Calculated properties

| Compound | Space group | Case | Theory | Result | expt. |
|---|---|---|---|---|---|
| Co₂NiGa₂ | #63 | - | r²SCAN + spin-orbit coupling | orbital moments (spins along b, Ni) 0.004 μB; orbital moments (spins along a, Ni) 0.012 μB | - |
| Y3ZnGa2 | I4/mmm | I4/mmm order with 67% unlike pairs | PET-MAD-S 1.6 (machine-learned potential) | volume 22.6 Å³/atom | - |
| Ba₆ZrTe₃Se₅ | #42 | - | r²SCAN+D3(BJ)-ATM | mean electronic relative permittivity 5.183; long-wavelength refractive index (mean over directions) 2.276 | - |
| Mo₃GeSi₅(010) slab | #44 | 19.3 Å film | r²SCAN+SOC | work function 4.76 eV | - |
| Ba₅(O₂)(PO₄)₃ | #176 | - | r2SCAN | elastic constant (C11) 102 GPa; elastic constant (C12) 51.6 GPa; elastic constant (C13) 49.8 GPa; elastic constant (C33) 131 GPa; elastic constant (C44) 26.5 GPa | - |
| ilmenite-type MnNiO3 | R-3 | -1% biaxial strain in the (0001) plane | PBEsol+DMFT | largest lasting moment of a d shell in the paramagnet 2.921 μB; largest instantaneous moment of a d shell 3.111 μB | - |
| LaPdO₂ | #123 | - | r2SCAN | formation energy -2.16 eV/atom | - |
| TiS₂(0001) (P3̄m1)/4H SiC(101̄0) stack | - | - | r²SCAN+rVV10 | work of separation 1.28 J/m²; shortest distance across 1.83 Å; interface dipole 1.51 eV | - |
| TaV₂Mo₅ | #139 | on the lattice of TaNb2Mo5 | LDA (VWN) | density of states within about 0.2 eV of the Fermi level 0.603 states/eV per atom | - |
| C₁₆H₂₀MnN₂O₁₈ | #2 | - | r²SCAN+U+rVV10 | nearest neighbours (H–O) 0.97 Å; nearest neighbours (H–C) 1.08 Å; nearest neighbours (C–O) 1.22 Å; nearest neighbours (N–O) 1.23 Å; nearest neighbours (C–C) 1.38 Å; nearest neighbours (Mn–O) 2.15 Å | - |
| Cu₇Si | #225 | +1% uniaxial strain along [110] | GFN1-xTB (tight binding) | lowest optical phonon at the zone centre (negative if imaginary) 33.16 cm⁻¹ | - |
| Y₄Ru₂Pd | #166 | - | r2SCAN | absorption of a small sphere in water (400 to 700 nm) 19 μm²/μm³; absorption of a small sphere in water (700 to 1350 nm) 4.6 μm²/μm³ | - |
| KSr(CO3)F | P-6m2 | electrons | r²SCAN + spin-orbit coupling | Seebeck coefficient at 900 K (doping 1e+18 per cm³) -574 μV/K; Seebeck coefficient at 900 K (doping 1e+19 per cm³) -377 μV/K; Seebeck coefficient at 900 K (doping 1e+20 per cm³) -189 μV/K | - |
| Hf₂CuAs₄ | #115 | - | r2SCAN | nearest neighbours (Cu–As) 2.40 Å; nearest neighbours (As–As) 2.64 Å; nearest neighbours (Hf–As) 2.81 Å | - |
| Na15CuMo8O32 | R-3m | - | r2SCAN | net magnetic moment 0.00 μB/atom | - |
| Bi₁₂GeO₂₀ | #197 | - | SCAN | elastic constant C33 129 GPa; elastic constant C44 27.1 GPa; elastic constant C66 27.1 GPa | C44 = 24.9 GPa (cubic, single crystal, 298 K) |